Calculated properties

r²SCAN predicts that NbCuSi (P4/nmm) has a cell volume of 83.58 Å³, a number of atoms in the cell of 6 and a volume per atom of 13.93 Å³.
GAM predicts that SiSO (I2$_{1}$2$_{1}$2$_{1}$) has a unit cell volume of 225.9 Å³, a number of formula units Z of 4 and a volume per atom of 18.83 Å³.
r²SCAN gives BaCuTeF (P4/nmm) a volume of the unit cell of 184.1 Å³ and a number of formula units Z of 2.
r²SCAN predicts that Mo$_{5}$Al$_{22}$ (Fdd2) has a unit-cell volume (Z = 8) of 3279 Å³.
vdW-DF-cx gives NiNbS$_{4}$ (P$\bar{6}$m2) a unit-cell volume (6 atoms) of 106.2 Å³ and a volume per atom of 17.69 Å³.
WC predicts that fcc Cu has a volume of the unit cell (4 atoms) of 45.22 Å³.
r2SCAN+rVV10 gives Mo$_{3}$As$_{5}$Te$_{2}$ (I4/mmm) a cell volume (40 atoms) of 751.2 Å³.
r²SCAN gives Fe$_{3}$CoB$_{8}$ (Pm) a volume of the conventional unit cell (Z = 1) of 85.32 Å³.
r2SCANh predicts that Ca$_{6}$Se$_{3}$O$_{2}$ (C2/m) has a cell volume (22 atoms) of 498.9 Å³ and a volume per atom of 22.68 Å³.
MACE-MPA-0 (machine-learned potential) gives IrNiRu$_{2}$Cu$_{2}$ (C2/m) a unit-cell volume (Z = 4) of 313.1 Å³.
r²SCAN predicts that Sb$_{2}$SiO$_{5}$ (P2$_{1}$) has a volume of the unit cell (Z = 2) of 291.7 Å³.
LDA gives BIBO (BiB$_{3}$O$_{6}$) a unit-cell volume of 210.2 Å³, a number of atoms in the cell of 20 and a volume per atom of 10.51 Å³.
rVV10 gives WZrSTe$_{3}$ (P3m1) a unit cell volume of 159.1 Å³ and a number of atoms in the cell of 6.
GFN1-xTB (tight binding) gives ordered Sn$_{0.125}$Ge$_{0.125}$Si$_{0.75}$ (R3m) a cell volume (hexagonal axes, 24 atoms) of 557.3 Å³.
PBEsol gives Na$_{2}$BaSrAs$_{2}$ (P$\bar{4}$m2) a unit cell volume of 192.8 Å³ and a number of formula units Z of 1.
r2SCAN+rVV10 gives C$_{12}$H$_{10}$CrO$_{6}$ (P2$_{1}$) a volume of the conventional unit cell of 592.2 Å³, a number of formula units Z of 2 and a volume per atom of 10.21 Å³.
HSE06 gives Ba2BiAsO6 (Fm-3m) a conventional cell volume (40 atoms) of 575.2 Å³ and a volume per atom of 14.38 Å³.
PBEsol gives Th$_{8}$CdCu$_{3}$ (P422) a unit cell volume (Z = 1) of 303.7 Å³.
SCAN+rVV10 gives PbFCl-type BaHCl a unit cell volume (6 atoms) of 136.9 Å³ and a volume per atom of 22.81 Å³.
r2SCAN+rVV10 gives MnCl$_{3}$ (P3$_{1}$) a volume of the unit cell of 264.6 Å³ and a number of formula units Z of 3.
PBE gives ScInAl$_{2}$O$_{6}$ (R3) a unit-cell volume (hexagonal axes) of 309.1 Å³, a number of formula units Z of 3 and a volume per atom of 10.30 Å³.
PBEsol gives ordered BeS$_{0.5}$Se$_{0.5}$ (I$\bar{4}$2d) a unit-cell volume of 247.9 Å³ and a number of atoms in the cell of 16.
r²SCAN predicts that MgHg$_{2}$SeTe$_{2}$ (P3m1) has a volume of the unit cell of 196.6 Å³ and a number of formula units Z of 1.
PET-MAD-S 1.6 (machine-learned potential) gives Al$_{4}$P$_{3}$Bi (R3m) a unit cell volume (hexagonal axes) of 552.0 Å³, a number of formula units Z of 3 and a volume per atom of 23.00 Å³.
r²SCAN predicts that W$_{23}$Re$_{3}$GeAs (P4mm) has a unit cell volume of 440.2 Å³ and a number of formula units Z of 1.
GFN1-xTB (tight binding) predicts that SiC (Pmma) (remark: doubtful: it relaxed to a cell whose proportions differ from the given one's by over 8%) has a unit cell volume (Z = 2) of 46.25 Å³.
r²SCAN predicts that Ir1 La2 O6 Zn1 (P2₁/c, no. 14) has a unit-cell volume (Z = 2) of 252.2 Å³.
r²SCAN predicts that Ta$_{4}$Ir (I4/m) has a volume of the conventional unit cell (10 atoms) of 171.0 Å³ and a volume per atom of 17.10 Å³.
r²SCAN predicts that RbFeTi$_{2}$O$_{6}$ (Cmcm) has a volume of the unit cell (40 atoms) of 555.2 Å³.
PBEsol gives ordered Al$_{0.375}$In$_{0.125}$Ga$_{0.5}$As (R3m) a volume of the unit cell (hexagonal axes) of 1125 Å³ and a number of atoms in the cell of 48.
PBE gives BeB$_{2}$O$_{4}$ (P2$_{1}$) a conventional cell volume of 101.6 Å³ and a number of formula units Z of 2.
r²SCAN predicts that Ta$_{2}$Ag (Fmmm) has a cell volume of 212.5 Å³ and a number of atoms in the cell of 12.